Calculated properties

* Pd2Ca3As4 (space group #12): DFT (r2SCAN) small-sphere absorption in water over the 400–700 nm range 14 μm²/μm³, small-sphere absorption in water over the 700–1350 nm range 6.0 μm²/μm³
* ordered Mg0.75Zn0.25Pd (space group #139): DFT (r2SCAN) intensity reflection coefficient at 450 nm 51 %, intensity reflection coefficient at 550 nm 61 %, intensity reflection coefficient at 633 nm 68 %, intensity reflection coefficient at 650 nm 70 %
* Sr2GeO4 (space group I4/mmm), +2% biaxial strain in the (001) plane: r2SCAN+D3(BJ)-ATM total energy per atom referenced to zero strain 7.447 meV/atom, mean in-plane stress σ∥ (positive = tensile) 4.438 GPa
* Ca2NiIr2 (space group Immm): DFT (r2SCAN) ε1 at 633 nm -1.6, imaginary permittivity ε″ at 633 nm 12
* PtIr5 (space group #123): vdW-DF-cx near-Fermi-level density of states (DOS, window half-width ≈ 0.4 eV) 1.068 states/eV per atom
* Sn5Pt3Y2 (space group #72): DFT (r2SCAN) electric field gradient (EFG) Vzz at yttrium nuclei -3.83 ×10²¹ V/m², (Vxx − Vyy)/Vzz at the Y site 0.14
* Na2RbTe4 (space group #15): r2SCAN+rVV10 mean Bader basin volume V_Bader of Rb 29.8 Å3, mean Bader basin volume V_Bader of Na 9.8 Å3, mean Bader basin volume V_Bader of Te 45.2 Å3
* Bi(0001) on a rock salt-type SrO(001) substrate: r2SCAN+rVV10 with HSE06 band edges Schottky barrier height for electrons 3.02 eV
* MoTa (space group #129): DFT (r2SCAN) mean imaginary dielectric constant ε₂ due to interband transitions at wavelengths of 800 to 2500 nm 34
* HfScN2 (space group #166): DFT (r2SCAN) bulk modulus K 244 GPa
* NdBiTeO6 (space group P212121): DFT (r2SCAN) elastic shear modulus 46 GPa, modulus of elasticity in tension 123 GPa
* melt-quenched amorphous 45SnO2–40ZnO–15WO3 (mol%): r2SCAN+rVV10 (remark: a learned potential made the glass; this method failed its lab check; its conductivities tend to be low) κAF(600 K) 0.825 W/mK
* InSb (space group #63), -1% biaxial strain in the (100) plane: LAK calculated bandgap energy 0.00 eV; vs measured: unstrained InSb (ZnS type, F-43m): band gap = 0.17 eV (298 K)
* SnScTe3 (space group #11): r2SCAN+rVV10 small-sphere absorption in water over the 400–700 nm range 11 μm²/μm³, small-sphere absorption in water over the 700–1350 nm range 4.7 μm²/μm³
* Ba2SrCaC4O12 (space group Pm): DFT (r2SCAN) lattice parameter a 6.642 Å, unit cell dimension b 5.277 Å, c lattice constant 8.268 Å, theoretical density 3.815 g/cm³, nearest-neighbor distance averaged over all atoms 1.540 Å, conventional unit-cell parameter β 105.2 °
* CdMg2Tl3F9 (space group #164): r2SCAN + spin-orbit coupling VB spin splitting 0.00 meV, VB spin-splitting coefficient α 0.00 eV Å, spin splitting ΔCB 0.00 meV, conduction-band spin-splitting constant α 0.00 eV Å
* CaO (space group #221), holes in the valence band: HSE06 + spin-orbit coupling (PF/τ)_max (300 K) 19 ×10¹⁰ W/(m K² s), (PF/τ)_max (600 K) 55 ×10¹⁰ W/(m K² s), (PF/τ)_max (900 K) 100 ×10¹⁰ W/(m K² s)
* SnSb2 (space group #166): rev-vdW-DF2 atomic volume 30.0 Å³ per atom
* Fr2TlGaCl6 (space group Fm-3m): r2SCAN+rVV10 shifted to the HSE06 gap static refractive index n(0) 1.87, high-frequency dielectric constant 3.50, refractive index at a wavelength of 589 nm 1.93, Abbe number 20, optical absorption edge at 1 μm⁻¹ (direct transitions only) 4.02 eV, calculated offset of the absorption onset above the band gap 0.73 eV
* Ru4V3Si (space group #229): DFT (r2SCAN) elastic shear modulus 111 GPa, modulus of elasticity in tension 291 GPa
* antifluorite Mg2Ge, (111) surface plane, atoms: as cut: DFT (r2SCAN) surface ionization potential (semilocal DFT) 2.94 eV, surface EA (semi-local DFT) 2.49 eV
* BaMn2Bi2O (space group P4/mmm): DFT (PBEsol) isotropic aggregate VP 3.363 km/s, aggregate shear-wave velocity VS 1.820 km/s, θD^el 213.5 K
* UAgS3 (space group #148): r2SCAN with independent particles and HSE06's gap polarization anisotropy of the absorption onset 0.00 eV, independent-particle electronic dielectric constant 8.15, photovoltaic efficiency limit for an absorber thickness of 30 nm 12.5 %, α at λ = 589 nm 3.24 per μm
* Fe0.25Co0.75Si (space group #198), substitutionally disordered alloy: DFT (r2SCAN) average first-neighbour Fe–Fe interatomic distance 2.72 Å, ⟨dNN(Fe–Co)⟩ 2.70 Å, ⟨dNN(Fe–Si)⟩ 2.36 Å, average first-neighbour Co–Co interatomic distance 2.70 Å, ⟨dNN(Co–Si)⟩ 2.36 Å
* Ga17Zn11Cu (space group #8): DFT (r2SCAN) g(EF) 0.27 per eV per atom
* TiSiO4 (space group P-421m), (100) surface, 8.7 Å film: SevenNet-0 (machine-learned potential) E_surf 0.63 J/m2
* Ga2Sb (space group #194), +1.2% uniaxial strain along [0001]: SCAN calculated bandgap energy 0.00 eV
* C10H10Cu3N4O12 (space group #14): hybrid DFT (HSE06) largest sphere-integrated Cu moment magnitude 0.77 μB
* SiO2 (space group C2/m): hybrid DFT (HSE06) calculated bandgap energy 7.35 eV; vs measured: SiO2 (amorphous): band gap = 9.3 eV (photoconductivity)
* Ta4Rb6S25 (space group #15): r2SCAN+rVV10 hull distance 2 meV/atom, cohesive energy 4.22 eV atom⁻¹, theoretical density 3.63 g/cm³, formation energy with SOC -0.927 eV atom⁻¹
* BaSi on Si(111): DFT (r2SCAN) energy per unit interface area 0.52 J/m2
* Pd2CuZn3Ga3 (space group P-62m): DFT (r2SCAN) imaginary part of the dielectric constant due to interband transitions at 0.5 eV 114, imaginary part of the dielectric constant due to interband transitions at 0.75 eV 62, imaginary part of the dielectric constant due to interband transitions at 1 eV 35, imaginary part of the dielectric constant due to interband transitions at 1.25 eV 32, imaginary part of the dielectric constant due to interband transitions at 1.5 eV 35, imaginary part of the dielectric constant due to interband transitions at 2 eV 25